We ran GGA-PBEsol on PbCoF₆ (R3̄) and found that its magnetic moment is 1.00 μB per formula unit.